tetragonal WMnPt2 [P4/mmm, #123]
functional: r2SCAN
real relative permittivity (n² − k²) at 633 nm: 1.1
dielectric loss factor ε″ at 633 nm wavelength: 29

rhombohedral Ca3PuO6 [R-3, #148]
functional: r2SCAN
total spin magnetic moment with spin-orbit coupling: 0.93 μB per formula unit

Ni4Sn [Imma]
functional: r²SCAN + spin-orbit coupling
magneto-crystalline anisotropy energy density K_MCA: 0.15 MJ/m³
magnetocrystalline anisotropy (MCA): 0.014 meV per magnetic atom
magnetocrystalline anisotropy field μ₀H_A: 1.3 T
magnetic hardness parameter κ: 1.51
spin part of the magnetisation: 0.28 T

tetragonal LaYNb4Ru6 [I4/mmm, #139]
functional: SOGGA
calculated E_gap: 0.00 eV

monoclinic SiAs [C2/m]
functional: r²SCAN+rVV10 and r²SCAN
dimensionless Fröhlich coupling strength for electrons: 0.075
electron-polaron binding energy Eb: 2.9 meV
electron polaron effective mass: 0.38 m_e
hole Fröhlich coupling constant: 0.106
polaronic binding energy of a hole: 4.1 meV
effective mass of the hole polaron: 0.59 m_e

tetragonal Cs4Pb3F10 [I4/mmm, #139]
functional: r²SCAN shifted to the HSE06 gap
long-wavelength index of refraction: 1.66
ion-clamped dielectric constant: 2.77
index of refraction at 589 nm: 1.70
long-wavelength birefringence: 0.003
double refraction for 589 nm light: 0.006
Vd: 27

NaYbSe2 [R-3m]
functional: r2SCAN
electric field gradient (EFG) Vzz at sodium nuclei: -0.14 ×10²¹ V/m²
(Vxx − Vyy)/Vzz at the Na site: 0.04
magnitude of the Na quadrupole coupling constant: 0.342 MHz
highest ν_NQR(Na): 0.171 MHz
electric field gradient (EFG) Vzz at selenium nuclei: 2.36 ×10²¹ V/m²
(Vxx − Vyy)/Vzz at the Se site: 0.08

orthorhombic Mg2ZnSeS2 [Cmc21, #36]
functional: r²SCAN+rVV10
D_calc: 3.16 g/cm^3
energy relative to the most stable decomposition products: 55 meV/atom
cohesive energy per atom: 3.72 eV per atom

hexagonal W2MoSe2S4 [P-6m2, #187], Va_{Se} defect
functional: HSE06
charge-state transition level (-/0) referenced to the VBM: 1.35 eV
charge-state transition level (-/0) under the CBM: 0.12 eV

tetragonal NbRu5CoAl5 [I-4m2, #119], at 9 GPa
functional: r2SCAN
a: 4.185 Å
unit-cell parameter c: 17.72 Å
D_calc: 8.479 g/cm^3
avg. NN distance rNN: 2.542 Å
distance from aluminum to the closest atom in its first coordination shell: 2.515 Å
distance from aluminum to the furthest atom in its first coordination sphere: 3.033 Å

CuGeAsS [R3m]
functional: PET-MAD-S 1.6 (machine-learned potential)
lowest ω_opt(Γ) (< 0 if imaginary): 63.48 cm^-1
mean κ_lat (T = 300 K): 9.977 W m-1 K-1
basal-plane (⊥ c) lattice thermal conductivity at room temperature: 10.86 W m-1 K-1
κL along the c axis at room temperature: 8.205 W m-1 K-1
average lattice thermal conductivity of the isotopically pure crystal at room temperature: 10.11 W m-1 K-1

orthorhombic BaAu2SiS4 [I222, #23], p-type carriers
functional: r²SCAN + spin-orbit coupling
maximum PF/τ at room temperature: 3.5 ×10¹⁰ W/(m K² s)
maximum PF/τ at 600 K: 9.1 ×10¹⁰ W/(m K² s)
maximum PF/τ at 900 K: 15 ×10¹⁰ W/(m K² s)

monoclinic ZrTi2NiPd3As4 [Pm, #6]
functional: r2SCAN
average partial charge on zirconium by Bader partitioning: 1.72 e
average partial charge on titanium by Bader partitioning: 1.45 e
average partial charge on nickel by Bader partitioning: -0.12 e
average partial charge on palladium by Bader partitioning: -0.43 e
average partial charge on arsenic by Bader partitioning: -0.80 e

cubic Zr4Cu2C [Fd-3m, #227]
functional: r2SCAN
interband ε2 at 3 eV: 17
interband ε2 at 5 eV: 7.8

trigonal WMoSi2C4 [P3m1, #156]
functional: PBEsol
remark: without LO-TO splitting
highest optical phonon frequency at Γ: 816 cm^-1

rhombohedral SrTi4(AsO4)6 [R-3, #148], at 300 K
functional: r2SCAN
grain-interior phonon thermal conductivity parallel to c at 100 nm grain size: 1.3 W m-1 K-1

Pd3CuGa4 [R3]
functional: r2SCAN
bulk elastic modulus: 142 GPa

orthorhombic HfZr2Ta2Al2Si [Cmcm, #63], (100) surface plane
functional: r2SCAN
surface energy σ: 2.37 J/m2

film of Fd-3m MgAl2O4(100) on Fm-3m GeTe(100)
functional: r²SCAN+rVV10
closest atomic contact across the interface: 1.91 Å

hexagonal strontium nickelate
functional: HSE06
calculated lowest direct band-gap energy E_dir: 3.324 eV
hole conductivity effective mass (directional harmonic mean): 2.588 m_e

HfZrSnSe6 [P312]
functional: r²SCAN+D3(BJ)
a: 6.576 Å
unit-cell parameter c: 6.254 Å
D_calc: 6.113 g/cm^3
avg. NN distance rNN: 2.683 Å

cubic Li2CdF6 [Fm-3m, #225]
functional: WC
remark: doubtful: a missing or small moment may come from starting with too little spin, or none
density of states within about 0.2 eV of the Fermi energy: 0.725 states/eV per atom

monoclinic Nd2ZnPtO6 [P21/c, #14]
functional: HSE06
remark: 4f levels left out
calculated E_gap: 3.45 eV

cubic KSr4Sb3O12 [Im-3m, #229]
functional: r2SCAN
electron effective mass: 0.41 m_e